DFT results

| compound | space group | system | method | remark | result | measured |
|---|---|---|---|---|---|---|
| BiNbO4 | C2/c | - | DFT (r2SCAN) | - | electronic permittivity by r2SCAN 6.13 | - |
| LaFe2Ni3 | P6/mmm | - | DFT (r2SCAN) | - | density 7.94 g/cm³; energy above competing phases 50 meV/atom; cohesive energy 4.66 eV/atom; states at Fermi level 0.42 per eV per atom | - |
| ordered MoAs0.5Sb0.5 | P-6m2 | - | DFT (r2SCAN) | - | resistivity at 300 K 20.8 μΩ cm | - |
| Zr2Ti2NbN5 | Immm | +1.5% isotropic strain within the (100) plane | DFT (PBEsol) | doubtful | energy relative to the unstrained cell 7.513 meV/atom | - |
| Sm3ZrBi5 | P6_3/mcm | - | DFT (r2SCAN) | 4f moments left out | net moment 0.00 μB per atom | - |
| FeF4 | I4/mmm | - | r2SCAN+U | - | largest atomic moment 3.17 μB; magnetisation 0.00 T; lead of parallel spins over the best other order -31.1 meV per magnetic atom | - |
| UTi2O6 | C2/m | - | DFT (PBE) | - | density 6.29 g/cm³; energy above competing phases 12 meV/atom; cohesive energy 7.06 eV/atom; states at Fermi level 0.83 per eV per atom | density 6.35 g/cm³ (brannerite, single crystal) |
| Ta3BN | Pnma | - | PBEsol, at 300 K with vibrations | - | volume at 300 K with vibrations by PBEsol 12.43 Å³ per atom | - |
| aluminum antimonate (AlSbO4) | Cmmm | - | optB86b-vdW | - | volume 10.4 Å³ per atom | - |
| wurtzite zinc oxide | - | -2.4% isotropic strain within the (0001) plane | rigid-ion Morse (force field) | - | energy relative to the unstrained cell 8.653 meV/atom; mean in-plane stress, positive in tension -5.147 GPa | - |
| ordered In0.5Ga0.5N | P-4m2 | uniaxially strained by -1.2% along [001] | DFT (PBEsol) | - | elastic constant C33 213.9 GPa; elastic constant C44 105.1 GPa; energy relative to the unstrained cell 0.775 meV/atom; Poisson's ratio (Hill average) 0.304; longitudinal speed of sound in a polycrystal 6.235 km/s; transverse speed of sound in a polycrystal 3.311 km/s | - |
| hafnium nitride iodide (HfNI) | Pmmn | - | r2SCAN with spin-orbit coupling | - | spin splitting at the valence edge in r2SCAN 0.000 meV; Rashba coefficient of the valence edge in r2SCAN 0.00 eV Å; spin splitting at the conduction edge in r2SCAN 0.000 meV; Rashba coefficient of the conduction edge in r2SCAN 0.00 eV Å; valley splitting of the valence edge in r2SCAN 0.000 meV | - |
| ThW2Al20 | Fd-3m | - | DFT (r2SCAN) | - | density 4.91 g/cm³; energy above competing phases 20 meV/atom; cohesive energy 4.22 eV/atom; states at Fermi level 0.45 per eV per atom | - |
| ordered AlAs0.5Sb0.5 | P-4m2 | +1.5% isotropic strain within the (001) plane | GW (G₀W₀@PBE) | - | calculated smallest direct gap 1.212 eV | - |
| HBO2 | Pna21 | - | DFT (r2SCAN) | - | calculated least direct gap 7.67 eV | - |
| KAg2As | P4/nmm | - | DFT (r2SCAN) | - | net moment 0.00 μB per atom | - |